According to PBEsol+DMFT, FeCo₂Al₃ (P4/mmm) has a Sommerfeld coefficient γ of 12.150 mJ/(mol K²). According to r2SCAN+rVV10, amorphous Ge15S50Se35 (remark: a learned potential made the glass) has a vibrational entropy (300 K) of 4.35 k_B per atom and a zero-point energy of 36.3 meV/atom.